crystal & symmetry & theory & result \\
\hline
SnGe12Pb3 & Pm & DFT (PBEsol) & volume of the unit cell 426.0 Å³; number of atoms in the cell 16; volume per atom 26.63 Å³ \\
ordered Zn0.75Cd0.25As2 & C222 & DFT (PBEsol) & volume of the unit cell (24 atoms) 520.7 Å³ \\
palladium diarsenide (PdAs2) & C2/c & DFT (PBEsol) & volume of the unit cell (12 atoms) 233.5 Å³ \\
Y3In3ZrTe8 & R-3m & rMS-RPBEl & volume of the unit cell (hexagonal axes) 1591 Å³; number of formula units Z 3; volume per atom 35.36 Å³ \\
Ru2Co & C2/c & PET-OMat-S (machine-learned potential) & volume of the unit cell 152.4 Å³; number of atoms in the cell 12; volume per atom 12.70 Å³ \\
Co3Pt5 & P4/mmm & SCAN+rVV10 & volume of the unit cell 107.1 Å³; number of atoms in the cell 8 \\
hieratite (potassium hexafluorosilicate) & - & DFT (LDA) & volume of the unit cell 461.2 Å³; number of formula units Z 4 \\
ScTaMo4 & F-43m & SOGGA & volume of the unit cell 407.5 Å³; number of formula units Z 4 \\
Ag8TeSe3 & P1 & DFT (PBEsol) & volume of the unit cell 238.1 Å³; number of atoms in the cell 12 \\
antifluorite magnesium silicide & - & r2SCAN+rVV10 & volume of the unit cell (Z = 4) 253.4 Å³; volume per atom 21.12 Å³ \\
Sr2ZrTiO6 & Fm-3m & DFT (PBE) & volume of the unit cell 530.7 Å³; number of formula units Z 4 \\
NaS & R3m & PET-MAD-S 1.6 (machine-learned potential) & volume of the unit cell (hexagonal axes) 268.6 Å³; number of atoms in the cell 12 \\
Cu2O & Pn-3m & PET-OMat-S+D3(BJ) (machine-learned potential) & volume of the unit cell (Z = 2) 75.93 Å³; volume per atom 12.65 Å³ \\
Na2H2OS & Pm & DFT (LDA) & volume of the unit cell 77.65 Å³; number of formula units Z 1; volume per atom 12.94 Å³ \\
ZrPdPtGe2 & I-4m2 & DFT (r2SCAN) & volume of the unit cell (Z = 2) 171.5 Å³; volume per atom 17.15 Å³ \\
Ge5As4 & P21/m & DFT (r2SCAN) & volume of the unit cell 1466 Å³; number of formula units Z 4 \\
Cs2Ga2As2O & C2/m & hybrid DFT (HSE06) & volume of the unit cell (14 atoms) 377.5 Å³ \\
lead metaniobate (PbNb2O6) & R3m & DFT (r2SCAN) & volume of the unit cell (hexagonal axes) 381.8 Å³; number of atoms in the cell 27; volume per atom 14.14 Å³ \\
Sr2Hf2(O2)F10 & C2/m & r2SCAN+rVV10 & volume of the unit cell 417.9 Å³; number of atoms in the cell 32 \\
AlB6N7 & Fmm2 & GFN1-xTB (tight binding) & volume of the unit cell 571.2 Å³; number of formula units Z 4 \\
In3GaSe2S2 & Cm & PET-MAD-S 1.6+D3(BJ) (machine-learned potential) & volume of the unit cell 396.2 Å³; number of atoms in the cell 16 \\
Mn3N4 & Pnma & DFT (r2SCAN) & volume of the unit cell (28 atoms) 267.4 Å³ \\
Al8Ge & I4/mmm & DFT (LDA) & volume of the unit cell 285.4 Å³; number of formula units Z 2 \\
Ni2AuGa2 & P4/mbm & DFT (r2SCAN) & volume of the unit cell 133.4 Å³; number of atoms in the cell 10 \\
rutile-type silica & - & AM05 & volume of the unit cell (6 atoms) 47.42 Å³ \\
Nb3S4 & P63/m & r2SCAN+rVV10 & volume of the unit cell (Z = 2) 269.6 Å³; volume per atom 19.26 Å³ \\
LaZrNbO6 & P312 & MACE-MPA-0 (machine-learned potential) & volume of the unit cell 134.0 Å³; number of formula units Z 1 \\
C7H6IN3O4S2 & P1 & rVV10 & volume of the unit cell (23 atoms) 272.0 Å³ \\
AlN & F-43m & PBE+D3(BJ)-ATM & volume of the unit cell 83.76 Å³; number of atoms in the cell 8 \\
CrRuRhSi & F-43m & DFT (r2SCAN) & volume of the unit cell (Z = 4) 207.4 Å³; volume per atom 12.96 Å³ \\
La23CmCu24Bi32 & I-4 & r2SCAN+rVV10 & volume of the unit cell (160 atoms) 4019 Å³ \\
ordered In0.5Ga0.5O & R-3m & DFT (r2SCAN) & volume of the unit cell (hexagonal axes, 12 atoms) 151.7 Å³; volume per atom 12.64 Å³ \\